SnGe$_{5}$ (Imm2) by DFT (LDA) → conventional cell volume (Z = 2) 282.7 Å³
ZrIr (Pm-3m) by BLYP → conventional cell volume (Z = 1) 37.68 Å³, volume per atom 18.84 Å³
ScAlO3 (R-3) by DFT (LDA) → conventional cell volume (hexagonal axes, Z = 6) 291.6 Å³
Xe (xenon) (Im$\bar{3}$m) by r2SCAN+D3(BJ) → conventional cell volume (2 atoms) 125.9 Å³
Fe$_{6}$O$_{7}$ (C2) by r2SCAN+U+rVV10 → conventional cell volume (26 atoms) 280.5 Å³
Fe$_{4}$AlSn (F$\bar{4}$3m) by DFT (r2SCAN) → conventional cell volume 340.3 Å³, number of atoms in the cell 24
Ta$_{3}$Sn$_{2}$C$_{2}$ (P6$_{3}$/mmc) by DFT (r2SCAN) → conventional cell volume (14 atoms) 238.8 Å³
Sr3ZrSn2O9 (Pmm2) by vdW-DF-cx (remark: doubtful) → conventional cell volume 208.5 Å³, number of formula units Z 1
KPbVO4 (Ama2) by DFT (r2SCAN) → conventional cell volume (Z = 4) 477.4 Å³
MgCdO2 (P4/mmm) by DFT (LDA) → conventional cell volume 44.82 Å³, number of formula units Z 1
Sc4InN5 (R-3m) by DFT-PBE → conventional cell volume (hexagonal axes) 355.0 Å³, number of atoms in the cell 30
NiCu$_{6}$Ge (P$\bar{6}$m2) by SevenNet-l3i5 (machine-learned potential) → conventional cell volume 96.31 Å³, number of formula units Z 1
CaY$_{2}$CBi (P4/mmm) by DFT (r2SCAN) → conventional cell volume 120.8 Å³, number of formula units Z 1, volume per atom 24.15 Å³
ordered Ga$_{0.625}$Al$_{0.375}$Bi (R3m) by DFT (r2SCAN) → conventional cell volume (hexagonal axes) 1542 Å³, number of atoms in the cell 48
Nb$_{2}$FeB$_{2}$ (P4/mbm) by DFT-PBEsol → conventional cell volume 110.8 Å³, number of atoms in the cell 10
C$_{4}$H$_{12}$O$_{6}$P$_{2}$ (P$\bar{1}$) by r2SCAN+rVV10 → conventional cell volume (48 atoms) 427.7 Å³